DFT results

According to r2SCAN+rVV10, Sr2Pd4SnBi3 (P-4m2) has a states at the Fermi level of 0.49 per eV per atom.
At the DFT-r2SCAN level, Nb2W3Mo (Imma) shows a states at the Fermi level of 0.44 per eV per atom.
At the DFT-r2SCAN level, Pd3Pt (Cmmm) shows a states at the Fermi level of 1.46 per eV per atom.
According to DFT-r2SCAN, niobium(III) oxide (C2/c) has a states at the Fermi level of 0.22 per eV per atom.
At the DFT-r2SCAN level, LaAu9Ga3 (C2/m) shows a states at the Fermi level of 0.31 per eV per atom.
At the DFT-r2SCAN level, YMnRuSi2 (I-4m2) shows a states at the Fermi level of 0.26 per eV per atom.
At the DFT-r2SCAN level, YHfZr2P4 (P2/m) shows a states at the Fermi level of 0.40 per eV per atom.
According to DFT-r2SCAN, Y3Pd2Ga7 (Cmmm) has a states at the Fermi level of 0.40 per eV per atom.
At the r2SCAN+rVV10 level, Cs2Zn3GeAs4 (C222) shows a states at the Fermi level of 0.080 per eV per atom.
According to DFT-r2SCAN, Ti3PdAl4 (P4/mmm) has a states at the Fermi level of 0.62 per eV per atom.
According to DFT-r2SCAN, Mg2Ag4Zn (Cmmm) has a states at the Fermi level of 0.30 per eV per atom.
At the DFT-r2SCAN level, Ti4Ru7Ge6 (Im-3m) shows a states at the Fermi level of 0.10 per eV per atom.
At the DFT-r2SCAN level, Zr3Fe7B2 (R-3m) shows a states at the Fermi level of 0.72 per eV per atom.
According to r2SCAN+rVV10, FrKPo4 (P4/mmm) has a states at the Fermi level of 0.32 per eV per atom.
According to r2SCAN+rVV10, La4SI5 (C2/m) has a states at the Fermi level of 0.29 per eV per atom.
According to DFT-r2SCAN, ScNiRuGa (F-43m) has a states at the Fermi level of 0.22 per eV per atom.
According to DFT-r2SCAN, Ba5Si4 (C2/m) has a states at the Fermi level of 0.23 per eV per atom.
According to DFT-r2SCAN, Y2CuS4 (P2_1/m) has a states at the Fermi level of 0.077 per eV per atom.
At the DFT-r2SCAN level, Ti5Ru4Cu (P4/mmm) shows a states at the Fermi level of 0.53 per eV per atom.
According to DFT-r2SCAN, ThCd2 (P6/mmm) has a states at the Fermi level of 0.74 per eV per atom.
According to DFT-r2SCAN, Pd6Sb2As (P-62m) has a states at the Fermi level of 0.63 per eV per atom.
At the DFT-r2SCAN level, Y4Fe3Al16 (P4/mmm) shows a states at the Fermi level of 0.32 per eV per atom.
At the DFT-r2SCAN level, CaMg9Au2 (I4_1/amd) shows a states at the Fermi level of 0.45 per eV per atom.
According to DFT-r2SCAN, Ca6MgIn5 (Cmmm) has a states at the Fermi level of 0.46 per eV per atom.
At the DFT-r2SCAN level, LaMnB4 (Pbam) shows a states at the Fermi level of 0.24 per eV per atom.
At the DFT-r2SCAN level, LaCo2In9 (P6/mmm) shows a states at the Fermi level of 0.39 per eV per atom.
According to DFT-r2SCAN, Ag3Zn4 (Immm) has a states at the Fermi level of 0.22 per eV per atom.
At the DFT-r2SCAN level, CaAu2Ge (Pnma) shows a states at the Fermi level of 0.44 per eV per atom.
According to DFT-r2SCAN, CaMgZn (P-62m) has a states at the Fermi level of 0.70 per eV per atom.
At the DFT-r2SCAN level, Ba4Mg3Al (P4/mmm) shows a states at the Fermi level of 0.78 per eV per atom.
According to DFT-r2SCAN, La2Ag3AuZn4 (P-4m2) has a states at the Fermi level of 0.78 per eV per atom.
According to DFT-r2SCAN, YCoGe3 (I4mm) has a states at the Fermi level of 0.30 per eV per atom.